Simulation summary

[PET-OMAD-S (machine-learned potential)] Ta4Pd (Fmmm): isotropic shear modulus μ (Hill approximation) = 49.03 GPa, modulus of elasticity (Hill average) = 135.5 GPa, ν_VRH = 0.382, longitudinal wave velocity of the polycrystalline aggregate = 3.974 km s⁻¹, transverse elastic wave velocity in the polycrystal = 1.738 km s⁻¹, θ_D from elastic constants = 227.3 K
[MACE-MPA-0 (machine-learned potential)] Pt3Cu2Ge (Cmmm, #65): isotropic shear modulus μ (Hill approximation) = 53.48 GPa, modulus of elasticity (Hill average) = 146.3 GPa, ν_VRH = 0.368, longitudinal wave velocity of the polycrystalline aggregate = 4.090 km s⁻¹, transverse elastic wave velocity in the polycrystal = 1.871 km s⁻¹, θ_D from elastic constants = 259.1 K
[MACE-MPA-0 (machine-learned potential)] Rb3OsO4 (I4/mmm): isotropic shear modulus μ (Hill approximation) = 13.51 GPa, modulus of elasticity (Hill average) = 35.78 GPa, elastic modulus C11 = 67.92 GPa, elastic modulus C12 = 41.99 GPa, elastic modulus C13 = 21.49 GPa, elastic modulus C33 = 33.58 GPa
[HSE] Ti6RhPd (Pm-3), on the lattice of V6RhPd: isotropic shear modulus μ (Hill approximation) = 33.94 GPa, modulus of elasticity (Hill average) = 98.06 GPa, elastic modulus C11 = 354.5 GPa, elastic modulus C12 = 263.6 GPa, elastic modulus C44 = 27.89 GPa, ν_VRH = 0.444
[PET-OMAD-S (machine-learned potential)] half-Heusler ScPtSb (F-43m, #216): isotropic shear modulus μ (Hill approximation) = 53.28 GPa, modulus of elasticity (Hill average) = 137.7 GPa, elastic modulus C11 = 166.4 GPa, elastic modulus C12 = 82.29 GPa, elastic modulus C44 = 62.39 GPa, highest zone-center phonon frequency of the computed cell = 247.4 1/cm
[MACE-MPA-0 (machine-learned potential)] YFeGe (P4/nmm, #129) (remark: doubtful: it relaxed to a cell whose proportions differ from the given one's by over 8%): isotropic shear modulus μ (Hill approximation) = 33.15 GPa, modulus of elasticity (Hill average) = 86.41 GPa, elastic modulus C11 = 128.8 GPa, elastic modulus C12 = 63.32 GPa, elastic modulus C13 = 57.14 GPa, elastic modulus C33 = 76.14 GPa
[EAM (force field)] NiAu5 (C2/m, #12) (remark: doubtful: it relaxed to a cell whose proportions differ from the given one's by over 8%): isotropic shear modulus μ (Hill approximation) = 31.94 GPa, modulus of elasticity (Hill average) = 90.01 GPa, ν_VRH = 0.409, longitudinal wave velocity of the polycrystalline aggregate = 3.400 km s⁻¹, transverse elastic wave velocity in the polycrystal = 1.334 km s⁻¹, θ_D from elastic constants = 178.3 K
[GGA-PBEsol] BaTiN2 (P4/nmm, #129): isotropic shear modulus μ (Hill approximation) = 48.36 GPa, modulus of elasticity (Hill average) = 127.1 GPa, elastic modulus C11 = 195.1 GPa, elastic modulus C12 = 142.4 GPa, elastic modulus C13 = 65.49 GPa
[SevenNet-0+D3(BJ) (machine-learned potential)] C2H14F4O5SeZr (P-1, #2): isotropic shear modulus μ (Hill approximation) = 8.00 GPa, modulus of elasticity (Hill average) = 21.28 GPa, ν_VRH = 0.330
[PET-OMat-S (machine-learned potential)] ordered Zr0.5Ti2.5WZn2 (I4/mmm, #139): isotropic shear modulus μ (Hill approximation) = 47.12 GPa, modulus of elasticity (Hill average) = 125.0 GPa, elastic modulus C11 = 217.0 GPa, elastic modulus C12 = 65.55 GPa, elastic modulus C13 = 95.36 GPa, elastic modulus C33 = 146.0 GPa
[BEEF-vdW] HfCo3B (Pm-3m, #221): isotropic shear modulus μ (Hill approximation) = 105.2 GPa, modulus of elasticity (Hill average) = 271.1 GPa, elastic modulus C11 = 420.5 GPa, elastic modulus C12 = 109.8 GPa, elastic modulus C44 = 80.70 GPa, ν_VRH = 0.288
[MACE-MPA-0 (machine-learned potential)] ordered Hf0.5Zr0.5MnFeP2 (C222, #21): isotropic shear modulus μ (Hill approximation) = 82.47 GPa, modulus of elasticity (Hill average) = 212.7 GPa, highest zone-center phonon frequency of the computed cell = 375.4 1/cm, mixing energy relative to ZrMnFeP2 and HfMnFeP2 in the I-4m2 structure = 1.042 meV atom⁻¹, ν_VRH = 0.290, longitudinal wave velocity of the polycrystalline aggregate = 5.903 km s⁻¹
[DFT-LDA] NaSnAs (P3m1, #156): isotropic shear modulus μ (Hill approximation) = 17.34 GPa, modulus of elasticity (Hill average) = 43.92 GPa, elastic modulus C11 = 76.05 GPa, elastic modulus C12 = 22.30 GPa, elastic modulus C13 = 15.69 GPa
[r²SCAN] ordered InP0.875Sb0.125 (P-4m2, #115), at the lattice parameters of In8As7Sb: isotropic shear modulus μ (Hill approximation) = 30.36 GPa, modulus of elasticity (Hill average) = 73.13 GPa, elastic modulus C11 = 86.72 GPa, elastic modulus C12 = 10.09 GPa, elastic modulus C13 = 26.84 GPa
[GGA-PBEsol] ordered Cs0.25Rb0.75GdS2 (R-3m, #166), at the lattice parameters of CsRb3Gd4Se8: isotropic shear modulus μ (Hill approximation) = 19.30 GPa, modulus of elasticity (Hill average) = 46.26 GPa, elastic modulus C11 = 61.57 GPa, elastic modulus C12 = 12.51 GPa, elastic modulus C13 = 7.77 GPa, elastic modulus C33 = 52.07 GPa
[DFT-LDA] LiZnSBr (P3m1, #156): isotropic shear modulus μ (Hill approximation) = 16.55 GPa, modulus of elasticity (Hill average) = 44.59 GPa, elastic modulus C11 = 85.93 GPa, elastic modulus C12 = 42.63 GPa, elastic modulus C13 = 29.62 GPa